{"compound": "Co3Ga3Ge (cobalt gallium germanide)", "space_group": "No. 166", "method": "r2SCAN", "net magnetic moment [μB/formula unit]": 1.67}
{"compound": "Mg2CrTaN4 (magnesium chromium tantalum nitride)", "space_group": "No. 10", "method": "revM11", "net magnetic moment [μB/formula unit]": 0.00}
{"compound": "BiSc4Te3", "space_group": "P63/mmc", "method": "r2SCAN+rVV10", "net magnetic moment [μB/formula unit]": 0.00}
{"compound": "TlCaAsO4·6H2O", "space_group": "No. 31", "method": "r2SCAN+rVV10", "net magnetic moment [μB/formula unit]": 0.00}
{"compound": "Sm2Bi4O9 (samarium bismuth oxide)", "space_group": "No. 18", "method": "r2SCAN", "remark": "4f moments left out", "net magnetic moment [μB/formula unit]": 0.00}
{"compound": "Nd3Mg4In4", "space_group": "Immm", "method": "r2SCAN+rVV10", "remark": "4f moments left out", "net magnetic moment [μB/formula unit]": 0.00}
{"compound": "La2UO6 (lanthanum uranium oxide)", "space_group": "No. 19", "method": "r2SCAN", "net magnetic moment [μB/formula unit]": 0.00}
{"compound": "NiPdAl3 intermetallic", "space_group": "No. 164", "method": "r2SCAN", "net magnetic moment [μB/formula unit]": 0.00}
{"compound": "L12 PdFe3", "space_group": "No. 221", "method": "PBEsol", "net magnetic moment [μB/formula unit]": 8.53}
{"compound": "LuAuSi (lutetium gold silicide)", "space_group": "No. 187", "method": "PBE", "net magnetic moment [μB/formula unit]": 0.00}
{"compound": "HfCrCN", "space_group": "No. 14", "method": "r2SCAN+rVV10", "remark": "another spin order may be lower", "net magnetic moment [μB/formula unit]": 2.75}
{"compound": "Mn6GaSn2Si3", "space_group": "Cmmm", "method": "LDA", "remark": "another spin order may be lower", "net magnetic moment [μB/formula unit]": 8.07}
{"compound": "Be4P6N12Te", "space_group": "No. 217", "method": "r2SCAN", "net magnetic moment [μB/formula unit]": 0.00}
{"compound": "ScAlMoO6 (scandium aluminum molybdenum oxide)", "space_group": "No. 60", "method": "r2SCAN+U", "net magnetic moment [μB/formula unit]": 0.00}
{"compound": "orthorhombic CoMnSi", "space_group": "No. 62", "method": "LAK", "net magnetic moment [μB/formula unit]": 4.00}
{"compound": "TiC53", "space_group": "F-43m", "method": "HSE06", "net magnetic moment [μB/formula unit]": 0.00}